DFT results

crystal & symmetry & system & functional & result \\
\hline
C2H8N5O3P & #14 & - & r2SCAN+rVV10 & distance to the convex hull 131 meV atom⁻¹; cohesion energy 4.33 eV/atom; crystallographic density Dx 1.74 g cm⁻³ \\
RbSn3Cl7 & #12 & - & r2SCAN+rVV10 & distance to the convex hull 79 meV atom⁻¹; cohesion energy 3.22 eV/atom; crystallographic density Dx 3.69 g cm⁻³; ΔEf with SOC -1.357 eV/atom \\
C14H12BNO8 & P-1 & - & HSE06 hybrid DFT & computed VBM–CBM gap 4.60 eV \\
BiInS3 & #62 & at 300 kelvin & r2SCAN+rVV10 & median vg of heat-carrying phonons along the direction of lowest κ 1.3 km/s; τ_median of heat carriers along the axis of smallest κ 26 ps \\